X1-thulium monosilicate (absolute temperature 300 K) was studied in DFT-r2SCAN, where its lattice thermal conductivity κ_L in the a direction equals 2.6 W/(m·K), its κ_L along b equals 4.3 W/(m·K) and its κ_ph ∥ c equals 4.5 W/(m·K).
A vanadium substitutional on tin in SnFe3 (space group P63/mmc) (1/6 substitution) was studied in DFT-PBEsol (remark: doubtful), where its length of lattice vector a equals 5.299 angstrom, its c-axis length equals 4.208 angstrom, its mean dopant–neighbour distance over the 12 closest atoms equals 2.608 angstrom and its ΔV_atom/V_atom equals -3.083 %.
hexagonal MoTe2(0001) grown on tetragonal PtS(110), fit 3 was studied in r²SCAN+rVV10, where its work per unit area to separate the interface into two free surfaces equals 0.464 J m-2, its shortest distance across the interface equals 2.66 angstrom and its interfacial dipole equals -0.861 eV.
Within DFT-r2SCAN, Ti2RuS4 (space group C2/m) is found to have a DOS at the Fermi level of 0.54 per eV per atom.
Within DFT-r2SCAN, neodymium lithium tetraphosphate (space group C2/c) (absolute temperature 300 K) is found to have a wavenumber below which vibrational modes carry 50% of the heat current of 52 1/cm and a wavenumber below which vibrational modes carry 90% of the heat current of 148 1/cm.
Within DFT-HSE06, the (10-10) surface of Rb2Se2 (space group P-62m) (ending in Rb over 2 Se, Rb and Rb2Se2, from the bulk band edges) is found to have a surface electron affinity χ of 2.28 eV.
Sc_Mg in AlMg2CuSe4 (space group I-42m) was studied in DD-RSH-CAM (remark: further charges may be stable), where its E(0/+1) - E_VBM equals 2.95 eV, its E_CBM - E(0/+1) equals 0.74 eV, its E(−1/0) - E_VBM equals 3.62 eV and its E_CBM - E(−1/0) equals 0.07 eV.
TiRhIrAl (space group F-43m) was studied in DFT-r2SCAN, where its computed band gap with SOC equals 0.00 eV.
copper germanium selenide (space group Cc) was studied in r²SCAN + spin-orbit coupling (remark: The undoped crystal's own electrons and holes change the coefficient by 10 μV/K or more up to 10¹⁹ per cm³ at 300 K, up to 10²⁰ at 600 K and up to 10²⁰ at 900 K, and the second set's often at heavier doping and lower temperature too. Those values, of which some even have their sign reversed, hang on the gap, and on giving electrons and holes the same relaxation time. r2SCAN usually makes a gap too narrow. HSE06 gives these bands a gap of 0.42 eV), where its thermoelectric power of the undoped crystal along its lowest-resistivity direction at 300 K equals 10 μV K⁻¹, its thermoelectric power of the undoped crystal along its lowest-resistivity direction at 600 K equals 8 μV K⁻¹, its thermoelectric power of the undoped crystal along its lowest-resistivity direction at 900 K equals -6 μV K⁻¹, its intrinsic thermopower along the second most conductive direction at 300 K equals -148 μV K⁻¹, its intrinsic thermopower along the second most conductive direction at 600 K equals -111 μV K⁻¹ and its intrinsic thermopower along the second most conductive direction at 900 K equals -48 μV K⁻¹.
Co_Zn in ZnSrAsF (space group P4/nmm) (in the growth environment that most promotes this defect) was studied in r²SCAN with HSE06 band edges, where its formation energy in the +2 charge state with the Fermi level at the valence band maximum equals 0.72 eV, its formation energy in the 0 charge state with the Fermi level at the valence band maximum equals 0.38 eV, its formation energy in the -1 charge state with the Fermi level at the valence band maximum equals 1.17 eV and its formation energy in the -2 charge state with the Fermi level at the valence band maximum equals 3.21 eV.
O on F's site in CaSn2F6 (space group P-1) (site 2i at 0.41 0.94 0.11) was studied in r²SCAN+rVV10 with HSE06 band edges, where its E_CBM - E(+2/+3) equals 4.15 eV, its E_CBM - E(+1/+2) equals 4.00 eV, its E(−1/+1) - E_VBM equals 1.48 eV and its E_CBM - E(−1/+1) equals 2.82 eV.
Within r²SCAN+U, IrFeMg2O6 (space group R3) is found to have a vibrational free energy F_vib at T = 50 K of 70 meV atom⁻¹, a vibrational free energy F_vib at T = 100 K of 69 meV atom⁻¹, a vibrational free energy F_vib at T = 200 K of 62 meV atom⁻¹, a vibrational free energy F_vib at T = 298 K of 49 meV atom⁻¹, a vibrational free energy F_vib at T = 600 K of -28 meV atom⁻¹ and a vibrational free energy F_vib at T = 1000 K of -185 meV atom⁻¹.
Sn-119 Mossbauer data on Sn2ZrF8 (space group C2/m) was studied in r²SCAN+rVV10, where its Sn Mössbauer isomer shift with respect to CaSnO3 or SnO2 equals 3.76 mm/s, its ΔE_Q(Sn) equals 1.94 mm/s, its V_zz(Sn) equals -23.4 ×10²¹ V/m² and its asymmetry parameter of the electric field gradient at Sn equals 0.17.
MgYB5O10 (space group P21/c) was studied in DFT-r2SCAN, where its minimum B–O interatomic distance equals 1.34 angstrom, its minimum Mg–O interatomic distance equals 2.05 angstrom and its minimum Y–O interatomic distance equals 2.26 angstrom.
the junction between InxAl1−xP (x = 0.625) and GaAs1−xSbx (x = 0.0625) (substrate: GaAs(001)) was studied in HSE06 + spin-orbit coupling, where its ΔE_c (GaAs0.9375Sb0.0625 relative to In0.625Al0.375P) equals -0.335 eV, its ΔE_v (In0.625Al0.375P relative to GaAs0.9375Sb0.0625) equals -0.717 eV, its computed bandgap of In0.625Al0.375P equals 2.19 eV and its computed bandgap of GaAs0.9375Sb0.0625 equals 1.13 eV.
Li2ZrN2 (space group P-3m1) was studied in r²SCAN+rVV10, where its rigidity modulus equals 124 GPa and its Young modulus equals 290 GPa.